DFT results

Formula; Symmetry; Functional; Isochoric heat capacity at 298 K from r2SCAN harmonic lattice dynamics [J/(mol K)]
TlRhSn2S6 (thallium rhodium tin sulfide); C2/m; r2SCAN+rVV10, harmonic, at constant volume; 226